compound, symmetry, case, method, remark, result, expt.
GdCd2, P6/mmm, -, r2SCAN, -, K0 58 GPa, -
Ti5MoZn2, "I4/mmm, #139", -, r2SCAN, -, ε1 at 633 nm 3.7; imaginary part of the dielectric function at 633 nm 21, -
HfSn2GeO8, "Pmmm, #47", -, r2SCAN, -, V/N 11.6 Å^3/atom, -
Zn7S5Te2, "R3m, #160", -, HSE03, -, theoretical lowest direct band-gap energy E_dir 1.006 eV, -
ScRu2Si2, I4/mmm, -, r2SCAN, -, Ru quadrupolar coupling constant CQ (absolute value) 83.5 MHz; highest zero-field quadrupole resonance frequency of the Ru nuclei 25.1 MHz; electric field gradient Vzz at Si 1.33 ×10²¹ V/m²; (Vxx − Vyy)/Vzz at the Si site 0.00, -
NiSnF6·6H2O, "R-3, #148", -, HSE06, -, largest unsigned sphere-projected magnetic moment among nickel sites 1.75 Bohr magnetons, -
zinc bromide, "I41/acd, #142", Zn_i center, r2SCAN+rVV10 with HSE06 band edges, further charges may be stable, zero-phonon line (ZPL) for hole capture at q = +1 2.37 eV; Franck-Condon shift dFC for capture of a hole by a center of charge +1 1.04 eV; mean phonon energy of the q → q + 1 hole-capture transition with q = +1 16 meV; lower-bound estimate of the Huang–Rhys parameter S for hole trapping in charge state +1 64.1; classical barrier height Eb for nonradiative h⁺ capture at q = +1 0.42 eV; PL peak position for radiative hole capture by the +1 charge state 1.33 eV, -
Ni3P2, "P-4m2, #115", +1% uniaxial strain along [100], optB88-vdW, -, density of electronic states g(E) within roughly 0.2 eV on either side of the Fermi level 0.745 states/eV per atom, -
TlLaP2S6, "P21/c, #14", -, r2SCAN+rVV10, -, minimum phosphorus–sulfur bond distance d_min 2.00 Å; minimum lanthanum–sulfur bond distance d_min 3.00 Å; minimum thallium–sulfur bond distance d_min 3.21 Å, -
Mg2Nb2O7, "C2/m, #12", "(010) slab, 4.4 Å film", optPBE-vdW, doubtful: it includes the strain energy of another functional's geometry, specific surface energy 0.88 J m⁻², -
alpha-tungsten monoboride, -, at 300 K, r2SCAN, "metallic, and in good metals electrons carry most of the heat; the lattice part leaves out scattering by electrons, so may be too high", electronic thermal conductivity LσT at 300 K (Wiedemann–Franz) 49 W/m·K; lattice component of thermal conductivity (κl) 30 W/m·K; κL (isotopically pure) 33 W/m·K; lattice thermal conductivity at a crystallite size of 100 nm 15 W/m·K; lattice thermal diffusivity αL 10 mm²/s; volumetric specific heat at constant volume 3.00 MJ/(m³ K); Cv-weighted anharmonic phonon linewidth as % of frequency 0.83, thermal conductivity 46.89 W/(m K)
LaRh5As2, Immm, -, r2SCAN, -, shear modulus 74.2 GPa; elastic modulus 195 GPa; Poisson ratio (ν) 0.32; volumetric mass density 9.97 g cm⁻³; K 175 GPa; universal elastic anisotropy (AU) 0.48, -
NbO(AsO4), "P4/n, #85", -, r2SCAN, -, electron polaron level below the CBM 0.76 eV; electron self-trapping energy 0.21 eV; self-trapping energy EST of an electron polaron on a metal or metalloid atom 0.21 eV, -
TlIn2SnBr5, Cmc21, -, r2SCAN+rVV10, -, E_form -0.74 eV/atom, -
Mn2Zr2CGe2, "I4/mmm, #139", -, r2SCAN, doubtful, E_form -0.65 eV/atom, -
cadmium sulphide, "P63mc, #186", at 300 K, r2SCAN+rVV10, -, lattice component of thermal conductivity (κl) 9.0 W/m·K; κL (isotopically pure) 9.3 W/m·K; lattice thermal conductivity at a crystallite size of 100 nm 4.4 W/m·K; lattice thermal diffusivity αL 5.9 mm²/s; volumetric specific heat at constant volume 1.53 MJ/(m³ K); Cv-weighted anharmonic phonon linewidth as % of frequency 0.91, "CdS (wurtzite, P63mc): thermal conductivity 0.16 W/(cm K) (298 K)"